DFT results

Crystal	Symmetry	Functional	Result
tetragonal Cs3CrO8	I-42m	revTPSS	volume of the conventional unit cell (24 atoms) 442.7 Å³
GaAl3N2Sb2	Cmm2	PBEsol	volume of the conventional unit cell 299.7 Å³; number of atoms in the cell 16
LaY2Te3	Immm	r2SCAN+rVV10	volume of the conventional unit cell (Z = 2) 366.4 Å³
zinc-blende ZnS	-	PET-OMat-S (machine-learned potential)	volume of the conventional unit cell 161.7 Å³; number of formula units Z 4
In2TeS	Fmmm	PBEsol	volume of the conventional unit cell 897.8 Å³; number of formula units Z 8
trigonal Cs2ZrF6	P-3m1	LDA	volume of the conventional unit cell (Z = 1) 158.9 Å³
triclinic C14H12N2O4	P-1	r2SCAN+rVV10	volume of the conventional unit cell 288.6 Å³; number of formula units Z 1
MgCd2Hg2Se5	I-4m2	r²SCAN	volume of the conventional unit cell (20 atoms) 571.8 Å³
rhombohedral Mg2RuGa3	R-3m	PBEsol	volume of the conventional unit cell (hexagonal axes, 18 atoms) 293.0 Å³
hexagonal MgNi2	P63/mmc	r²SCAN	volume of the conventional unit cell (Z = 4) 154.0 Å³
hexagonal CsCrF4	P-62m	r²SCAN	volume of the conventional unit cell (Z = 3) 309.6 Å³
ThRhSi3	I4mm	r²SCAN	volume of the conventional unit cell (Z = 2) 175.6 Å³
chalcopyrite AgGaS2	I-42d	r²SCAN	volume of the conventional unit cell 344.5 Å³; number of formula units Z 4
tetragonal Ga4GeSiS2	I-4	r²SCAN	volume of the conventional unit cell 348.5 Å³; number of formula units Z 2
Cr2Co3	I4/mmm	PBEsol	volume of the conventional unit cell (10 atoms) 103.3 Å³; volume per atom 10.33 Å³
cubic Li2CuF4	Fd-3m	r2SCAN+rVV10	volume of the conventional unit cell (56 atoms) 557.8 Å³